At the r2SCAN with HSE06 band edges level, the S(Te) defect in monoclinic YCuTeS in P2_1/c, no. 14 (growth conditions most conducive to defect formation) shows a formation energy with Fermi level at valence band top (charge 0) of 0.44 eV.
At the the RPA on a reaction (on r2SCAN's orbitals) level, orthorhombic MoCoSi in Pnma, no. 62 shows an energy given off on taking up solid S by the RPA of 1.33 eV per S atom.
According to DFT (r2SCAN), rhombohedral Cu3ZnGe in R-3m, no. 166 has an absorption of a small sphere in water (400 to 700 nm) of 15 μm²/μm³ and an absorption of a small sphere in water (700 to 1350 nm) of 2.2 μm²/μm³.
At the rigid-ion Morse (force field) level, MgZnO2 in R3m (+1.2% biaxial strain in the (10-10) plane) shows a volume of 12.0 Å³/atom.